Zr4C3O (Cmmm), (110) surface, ending in half a plane of CO over 2 Zr
functional: DFT (r2SCAN)
direction-averaged surface stress (tensile positive): -1.1 N/m

LaCoSb2 (P4/nmm), (100) surface, ending in LaCoSb2 over LaCoSb2
functional: DFT (r2SCAN)
direction-averaged surface stress (tensile positive): 0.5 N/m

Y4Ni6Al23 (C2/m), (001) surface, ending in Al over Al and Al
functional: DFT (r2SCAN)
direction-averaged surface stress (tensile positive): 2.5 N/m

hexagonal Na$_2$Se$_2$ (sodium diselenide) (P6$_3$/mmc, #194), (0001) slab, terminated by half a layer of Na, with Se beneath
functional: r2SCAN+rVV10
direction-averaged surface stress (tensile positive): -0.5 N/m

monoclinic Ge$_2$AsTe$_4$ (C2/m, #12), (100) slab, terminated by half a layer of As, with 2 Te beneath
functional: r2SCAN+rVV10
direction-averaged surface stress (tensile positive): 0.1 N/m

tetragonal Cr$_2$Zr (I4$_1$/amd, #141), (001) slab, terminated by half a layer of Cr, with Zr beneath
functional: DFT (r2SCAN)
direction-averaged surface stress (tensile positive): -0.3 N/m

orthorhombic CdNa$_2$Cl$_4$ (Pbam, #55), (111) slab, Cl-terminated, with Cl and Na beneath
functional: DFT (r2SCAN)
direction-averaged surface stress (tensile positive): 0.2 N/m